First-principles data

Compound, Symmetry, Theory, Result
Ba1 O5 Tm2 Zn1, "Pnma, no. 62", DFT-PBEsol, unit cell volume 470.5 Å³; number of formula units Z 4
lanthanum lutetium oxide, "P3m1, no. 156", PET-OMat-S+D3(BJ) (machine-learned potential), unit cell volume 71.74 Å³; number of formula units Z 1
tetragonal perovskite lead titanate, -, DFT-PBE, unit cell volume 70.01 Å³; number of atoms in the cell 5; volume per atom 14.00 Å³
La1 Mg3 Zr2, "P4/mmm, no. 123", mBEEF, unit cell volume 144.4 Å³; number of atoms in the cell 6
PtRhCu2, Cmmm, DFT-PBEsol, unit cell volume 103.5 Å³; number of formula units Z 2
Rb2Bi2Hf3S10, C2/m, r2SCAN+rVV10, unit cell volume 963.6 Å³; number of atoms in the cell 34
antiperovskite Sc3AlC, Pm-3m, DFT-r2SCAN, unit cell volume 91.71 Å³; number of formula units Z 1; volume per atom 18.34 Å³
RuCoAl2, P4/mmm, DFT-PBEsol, unit cell volume (4 atoms) 49.57 Å³; volume per atom 12.39 Å³